compound; symmetry; functional; result
Sn2Se3S; Fmm2, no. 42; PET-OMAD-S (machine-learned potential); "unit cell volume 573.6 Å³; number of atoms in the cell 24"
β-AlLuB4; -; r²SCAN+rVV10; conventional cell volume (24 atoms) 233.3 Å³